cubic MgRh2 [#227] was studied in hybrid DFT (HSE06), where its bulk modulus B_0 equals 167 GPa. Within DFT (PBEsol), tetragonal LiHg2GaSe4 [#82] is found to have a bulk modulus B_0 of 44 GPa. Within r2SCAN+U, ZnMnCr2O6 [R3] is found to have a bulk modulus B_0 of 219 GPa. Within PET-OMat-S (machine-learned potential), hexagonal VZn3 [#194] is found to have a bulk modulus B_0 of 115 GPa. orthorhombic IrSiTe [#61] was studied in DFT (r2SCAN), where its bulk modulus B_0 equals 146 GPa. Al3PAs2 [P-3m1] was studied in GFN1-xTB (tight binding), where its bulk modulus B_0 equals 89 GPa. tetragonal Zr4RhZn [#123] was studied in DFT (r2SCAN), where its bulk modulus B_0 equals 121 GPa. YSc4O [Cmcm] was studied in DFT (r2SCAN), where its bulk modulus B_0 equals 67 GPa.